Compound & Symmetry & System & Theory & Remark & Isotropically averaged lattice contribution to the thermal conductivity at 300 K (DFT+U, r2SCAN functional) [W m⁻¹ K⁻¹] \\
\hline
Mg4NiO5 & P-3m1 & temperature: 300 & Boltzmann equation in r2SCAN+U & without scattering by spins & 22.2 \\